With DFT-r2SCAN, we obtain for ThIrP (I41md, No. 109) a unit cell volume of 240.6 Å³ and a number of formula units Z of 4.